We ran r2SCAN meta-GGA on CaNiAl4 (Pmma, orthorhombic) and found that its resistivity times mean free path along worst axis is 30.6 ×10⁻¹⁶ Ω m².
We ran r2SCAN meta-GGA on MnGa2Al6 (P-62m, hexagonal) and found that its resistivity times mean free path along worst axis is 15.2 ×10⁻¹⁶ Ω m² and its spin polarisation of current is 36 %.
When Ti3Se2 (I4/mmm) is calculated with r2SCAN+rVV10, the resistivity times mean free path along worst axis is 347 ×10⁻¹⁶ Ω m².
We ran r2SCAN meta-GGA on YFeSn3 (Cmmm, orthorhombic) and found that its resistivity times mean free path along worst axis is 79.1 ×10⁻¹⁶ Ω m².
When Ti4ZnAl5 (P4/m, tetragonal) is calculated with r2SCAN meta-GGA, the resistivity times mean free path along worst axis is 23.4 ×10⁻¹⁶ Ω m².
We ran r2SCAN meta-GGA on Mn3Co4Ga (I4/mmm, tetragonal) and found that its resistivity times mean free path along worst axis is 22.0 ×10⁻¹⁶ Ω m² and its spin polarisation of current is 84 %.
We ran r2SCAN meta-GGA on YPd2Cu (I4/mmm, tetragonal) and found that its resistivity times mean free path along worst axis is 17.4 ×10⁻¹⁶ Ω m².
When Y3Te4 (I4/mmm, tetragonal) is calculated with r2SCAN+rVV10, the resistivity times mean free path along worst axis is 36.5 ×10⁻¹⁶ Ω m².
When Ba3Pd2As3 (Cmcm, orthorhombic) is calculated with r2SCAN+rVV10, the resistivity times mean free path along worst axis is 590 ×10⁻¹⁶ Ω m².
We ran r2SCAN meta-GGA on Ca5Zn4In (P4/mmm, tetragonal) and found that its resistivity times mean free path along worst axis is 14.7 ×10⁻¹⁶ Ω m².
We ran r2SCAN meta-GGA on HfZr5In2 (Pbam, orthorhombic) and found that its resistivity times mean free path along worst axis is 16.8 ×10⁻¹⁶ Ω m².
We ran r2SCAN meta-GGA on Ni3GaB (P63/mmc) and found that its resistivity times mean free path along worst axis is 12.0 ×10⁻¹⁶ Ω m².
We ran r2SCAN meta-GGA on Pd4CuGaP (P4/mmm, tetragonal) and found that its resistivity times mean free path along worst axis is 14.4 ×10⁻¹⁶ Ω m².
We ran r2SCAN meta-GGA on Ti3Pd12Al (P4/mmm, tetragonal) and found that its resistivity times mean free path along worst axis is 108 ×10⁻¹⁶ Ω m².
When LaMg3In4 (P4/mmm, tetragonal) is calculated with r2SCAN meta-GGA, the resistivity times mean free path along worst axis is 18.0 ×10⁻¹⁶ Ω m².
When Y4Ni3Ga16 (P4/mmm, tetragonal) is calculated with r2SCAN meta-GGA, the resistivity times mean free path along worst axis is 49.2 ×10⁻¹⁶ Ω m².
We ran r2SCAN meta-GGA on Ba3Np2N6 (I4/mmm) and found that its resistivity times mean free path along worst axis is 680 ×10⁻¹⁶ Ω m² and its spin polarisation of current is 20 %.
When Rh4Zn3Ga (I4/mmm, tetragonal) is calculated with r2SCAN meta-GGA, the resistivity times mean free path along worst axis is 9.73 ×10⁻¹⁶ Ω m².
When tungsten mononitride (Pnma, orthorhombic) is calculated with r2SCAN meta-GGA, the resistivity times mean free path along worst axis is 19.3 ×10⁻¹⁶ Ω m².
We ran r2SCAN meta-GGA on Mn2Fe (C2/c, monoclinic) and found that its resistivity times mean free path along worst axis is 20.0 ×10⁻¹⁶ Ω m².
We ran r2SCAN meta-GGA on VFePd6 (P4/mmm, tetragonal) and found that its resistivity times mean free path along worst axis is 36.6 ×10⁻¹⁶ Ω m² and its spin polarisation of current is 24 %.
When Sc4Zr2In3N3 (C2/c) is calculated with r2SCAN meta-GGA, the resistivity times mean free path along worst axis is 86.5 ×10⁻¹⁶ Ω m².
We ran r2SCAN meta-GGA on Nb4Ru (C2/m, monoclinic) and found that its resistivity times mean free path along worst axis is 10.5 ×10⁻¹⁶ Ω m².
We ran r2SCAN meta-GGA on Sc3Cu2Ga4 (C2/m, monoclinic) and found that its resistivity times mean free path along worst axis is 23.0 ×10⁻¹⁶ Ω m².
When BaRu2Ga9 (P6/mmm) is calculated with r2SCAN meta-GGA, the resistivity times mean free path along worst axis is 26.9 ×10⁻¹⁶ Ω m².
When CsRbPo4 (P4/mmm, tetragonal) is calculated with r2SCAN+rVV10, the resistivity times mean free path along worst axis is 652 ×10⁻¹⁶ Ω m².
When Ca2Pt2Sn (C2/c) is calculated with r2SCAN meta-GGA, the resistivity times mean free path along worst axis is 30.8 ×10⁻¹⁶ Ω m².
We ran r2SCAN+rVV10 on Sr4MnAs4 (P42/nmc) and found that its resistivity times mean free path along worst axis is 192 ×10⁻¹⁶ Ω m² and its spin polarisation of current is 100 %.
We ran r2SCAN meta-GGA on Zr2Pt2Zn3 (C2/m, monoclinic) and found that its resistivity times mean free path along worst axis is 17.1 ×10⁻¹⁶ Ω m².
We ran r2SCAN meta-GGA on La2NCl (R-3m, rhombohedral) and found that its resistivity times mean free path along worst axis is 185 ×10⁻¹⁶ Ω m².
When Rb2Au3Sn2 (P21/c) is calculated with r2SCAN meta-GGA, the resistivity times mean free path along worst axis is 67.6 ×10⁻¹⁶ Ω m².
When Pd3PtBi2 (Immm, orthorhombic) is calculated with r2SCAN meta-GGA, the resistivity times mean free path along worst axis is 18.8 ×10⁻¹⁶ Ω m².